First-principles data

At the r2SCAN level, BaO3Ti [C2/c, No. 15] shows a unit cell volume (40 atoms) of 713.6 Å³.
According to r2SCAN, As4GeIn2Zn [I-42m, No. 121] has a unit cell volume of 405.6 Å³ and a number of atoms in the cell of 16.
According to r2SCAN, Zn4STe2Se [Pmm2] has a unit cell volume (8 atoms) of 197.4 Å³.
At the HSE06 level, As2HfIr2Zr [P-4m2, No. 115] shows a unit cell volume (6 atoms) of 113.0 Å³.
According to mBEEF, TaZn2 [Fd-3m, No. 227] has a unit cell volume (Z = 8) of 342.1 Å³.
According to r2SCAN+rVV10, CrO3Ti [R3c, No. 161] has a unit cell volume (hexagonal axes) of 297.0 Å³ and a number of atoms in the cell of 30.
According to r2SCAN, RbLi2TaO4 [Ama2] has a unit cell volume of 474.6 Å³, a number of formula units Z of 4 and a volume per atom of 14.83 Å³.
According to LDA, BCTi2 [Amm2, No. 38] has a unit cell volume of 75.14 Å³, a number of atoms in the cell of 8 and a volume per atom of 9.392 Å³.